formula	symmetry	functional	result
SnSi₇C₈	P3m1, trigonal	PET-OMat-S+D3(BJ) (machine-learned potential)	cell volume 174.9 Å³; number of atoms in the cell 16; volume per atom 10.93 Å³
WMo₃	R-3m, rhombohedral	EAM (force field)	unit-cell volume (hexagonal axes) 189.0 Å³; number of formula units Z 3
Sr₅AgZn₄	P4/mmm, tetragonal	PBEsol	volume of the conventional unit cell (Z = 1) 280.4 Å³
BaNi₃P₃	Pm-3n, cubic	r2SCAN	unit cell volume 242.8 Å³; number of atoms in the cell 14; volume per atom 17.34 Å³